DFT results

## YBO3(100) covered by CdTe(110)
r2SCAN+rVV10 results
separation work: 0.890 J m-2
shortest distance across the interface: 2.26 angstrom
potential step due to the interface dipole: 1.30 eV